[SCAN] TaNb5P6 (space group Amm2, orthorhombic), (100) plane strained biaxially by -1%: near-Fermi-level density of states (DOS, window half-width ≈ 0.4 eV) = 0.268 states/eV per atom
[HSE06] Mn3Po(SeO3)8 (space group P-1, triclinic): volumetric mass density = 4.13 g/cm^3, decomposition energy (negative if stable) = 17 meV per atom